Calculated properties

formula & space group & case & functional & computed mismatch between the G0W0 gap and 1.7 eV [eV] \\
\hline
ZnIn$_2$Te$_4$ (zinc indium telluride) & I$\bar{4}$2m & start: r²SCAN & derived from G₀W₀@r2SCAN & 0.02 \\
Sr$_3$SiI$_2$ & Immm & - & derived from G₀W₀@r2SCAN & 0.93 \\